{"formula": "ZnBeSe2", "sg": "Pmn21", "xc": "DFT-r2SCAN", "remark": "signs depend on the cell's orientation", "ions' part of the Pockels coefficient (r42) [pm/V]": 0.23, "ions' part of the Pockels coefficient (r23) [pm/V]": 0.22, "ions' part of the Pockels coefficient (r13) [pm/V]": -0.27, "ions' part of the Pockels coefficient (r51) [pm/V]": -0.28, "ions' part of the Pockels coefficient (r33) [pm/V]": -0.04}
{"formula": "orthorhombic SiSeS", "sg": "Ima2, orthorhombic", "xc": "r2SCAN and r2SCAN+rVV10", "remark": "signs depend on the cell's orientation", "ions' part of the Pockels coefficient (r42) [pm/V]": -0.15, "ions' part of the Pockels coefficient (r23) [pm/V]": 0.02, "ions' part of the Pockels coefficient (r33) [pm/V]": -0.01, "ions' part of the Pockels coefficient (r13) [pm/V]": 0.00, "ions' part of the Pockels coefficient (r51) [pm/V]": -0.09}
{"formula": "trigonal SnGeSiO6", "sg": "P312, trigonal", "xc": "DFT-r2SCAN", "remark": "signs depend on the cell's orientation", "ions' part of the Pockels coefficient (r22) [pm/V]": 0.02, "ions' part of the Pockels coefficient (r41) [pm/V]": -0.05}